## Mo3NbB4 (Amm2)
r2SCAN results
formation energy from the elements: -0.61 eV atom⁻¹

## a-Ge22Sb43Te35 (at.%)
r2SCAN+rVV10 results
remark: a learned potential made the glass; its conductivities tend to be high
minimum thermal conductivity at room temperature (Cahill-Pohl model): 0.29 W/(m·K)
κ_min (Cahill-Pohl, high-T limit): 0.29 W/(m·K)
compressional wave velocity: 2.51 km/s
shear sound velocity: 1.38 km/s

## Ca2Ru2O7 (Fd-3m)
r2SCAN results
incompressibility: 168 GPa

## ordered W0.5Mo0.5Te0.5S1.5 (P3m1)
r2SCAN+rVV10 results
shear elastic modulus: 37.5 GPa
E-modulus: 91.9 GPa
Poisson's ratio σ: 0.23
mass per unit volume: 7.06 g cm⁻³
bulk modulus B: 41.0 GPa
universal elastic anisotropy index: 4.5

## BaSb2Se4 (P21/c), point defect Te(Sb), site 4e at 0.01 0.51 0.36, in the growth that favours it most
r2SCAN+rVV10 with HSE06 band edges results
formation energy with the Fermi level at midgap: 0.44 eV

## MgBaAsF (P4/nmm), conduction electrons
HSE06+SOC results
peak relaxation-time-normalized power factor at 900 K with S at least 100 μV K⁻¹ in absolute value: 16 ×10¹⁰ W/(m K² s)

## SnAlAgTe4 (I-4)
r2SCAN+rVV10 results
shear elastic modulus: 15.2 GPa
E-modulus: 39.0 GPa
Poisson's ratio σ: 0.29
mass per unit volume: 5.50 g cm⁻³
bulk modulus B: 30.1 GPa
universal elastic anisotropy index: 1.1

## a-O66.67Ti33.33, point defect C(i)
HSE06 results
remark: this method failed its lab check; a learned potential made the glass; the carrier often lies away from the defect
standard deviation of the (+4/+3) charge transition level above the VBM across sites: 0.20 eV

## Zr5Mg2O12 (P-1)
r2SCAN results
Zr 4d orbital occupancy per atom: 1.7
mean energy of the filled zirconium 4d states measured from the valence band edge: -3.04 eV
O 2p orbital occupancy per atom: 5.0
mean energy of the filled oxygen 2p states measured from the valence band edge: -2.01 eV

## Al15Ge16VO48 (P312)
r2SCAN results
cell volume per atom: 11.7 Å^3/atom

## InLiSiO4 (Pnma)
r2SCAN results
stiffness matrix element C11: 200 GPa
stiffness matrix element C12: 74.3 GPa
stiffness matrix element C13: 63.8 GPa
stiffness matrix element C22: 210 GPa
stiffness matrix element C23: 56.3 GPa
stiffness matrix element C33: 213 GPa

## Al3Cu8Y3 (Immm)
r2SCAN results
average Bader volume of Y: 15.2 Å³
average Bader volume of Cu: 18.2 Å³
average Bader volume of Al: 12.2 Å³